DFT results

Mn-Co compound Mn6Co7 (R-3m, No. 166), pressurized to 4 GPa; PBEsol+DMFT (remark: doubtful: the result may owe much to the strain of another method's geometry); maximum dynamically screened moment of a d shell in the paramagnetic state 3.279 Bohr magnetons; max. instantaneous d moment 3.507 Bohr magnetons
CuAu-I ordered In0.5Ga0.5As (P-4m2, No. 115), As antisite on the In site; r2SCAN+rVV10 with HSE06 band edges (remark: further charges may be stable); number of unpaired electrons in the +2 charge state 0.00; number of unpaired electrons in the +1 charge state 1; number of unpaired electrons in the 0 charge state 0.00
amorphous 90SiO2-10GeO2 (mol%); r2SCAN+rVV10 (remark: a learned potential made the glass); Cahill–Pohl κ_min at room temperature 1.0 W/m·K; high-temperature limit of the Cahill-Pohl minimum thermal conductivity 1.1 W/m·K; longitudinal sound velocity v_l 5.68 km s⁻¹; shear wave speed 3.43 km s⁻¹
Tl2UI4Br2 (C2/m, No. 12); r2SCAN+U; U magnetic moment 1.98 Bohr magnetons; Br magnetic moment -0.04 Bohr magnetons
sodium strontium vanadium fluoride NaSrVF6 (P312, No. 149); PBEsol; highest spin magnetic moment among all atomic sites 1.609 Bohr magnetons
Ta2Co2AlSb (I-42d); HSE06 + spin-orbit coupling; thermopower S (undoped, T = 900 K) -245 μV K⁻¹
yttrium palladium phosphide Y2Pd4P3 (I-4m2, No. 119); r2SCAN; volume per atom 17.6 Å³/atom
amorphous 36.1Al2O3-63.9BaO (mol%); r2SCAN+rVV10 (remark: a learned potential made the glass); high-frequency relative permittivity (ε_∞) 3.05; static permittivity ε_s 12.0